half-Heusler TiPtGe (F-43m) / PET-OMat-S (machine-learned potential) / formation energy from the elements: -0.87 eV/atom
trigonal yttrium gallium aluminum nitride (YGaAlN3) (P3m1) / PBE / formation energy from the elements: -0.78 eV/atom
rhombohedral cobalt manganese iron oxide (CoMnFe2O6) (R3) / r2SCAN / formation energy from the elements: -1.67 eV/atom
tetragonal lithium tin sulfide (Li4SnS4) (P42/nmc) / PBEsol / formation energy from the elements: -1.04 eV/atom
rhombohedral Gd2Pt15In3 intermetallic (R-3m) / r2SCAN / formation energy from the elements: -0.65 eV/atom
hexagonal rubidium barium gold antimonide (Rb2BaAu3Sb3) (P63/mcm) / r2SCAN+rVV10 / formation energy from the elements: -0.62 eV/atom
orthorhombic barium vanadium ruthenium hydride (BaVRuH6) (Fdd2) / r2SCAN / formation energy from the elements: -0.33 eV/atom
half-Heusler MgNiBi (F-43m) / LDA / formation energy from the elements: -0.25 eV/atom